DFT results

Al1 S5 Sc1 Sr2 [Cmc2₁] was studied in DFT (r2SCAN), where its strongest infrared line wavenumber equals 234 cm-1, its integrated IR intensity (strongest peak) equals 662 km/mol, its total infrared intensity equals 4248 km/mol and its wavenumber of the highest-lying longitudinal polar phonon equals 522 cm-1. amorphous Ge₀.₁₂Sb₀.₁₁Te₀.₇₂Se₀.₀₅ was studied in r2SCAN+rVV10 (remark: a learned potential made the glass), where its density (d) equals 5.615 g/cc, its Young's modulus equals 20.793 GPa, its average coordination number Z equals 2.518, its mean bond length equals 2.771 Å and its formation energy equals 0.047 eV/atom.